compound  space group  functional  result
thallium ruthenium oxide (TlRuO4)  P2_1/c, #14  r²SCAN  density 8.33 g/cm³; energy above competing phases 48 meV/atom; cohesive energy 4.20 eV/atom
manganese thallium arsenide (Mn4Tl3As4)  I4/mmm, #139  r²SCAN  density 7.30 g/cm³; energy above competing phases 32 meV/atom; cohesive energy 3.09 eV/atom; states at Fermi level 0.23 per eV per atom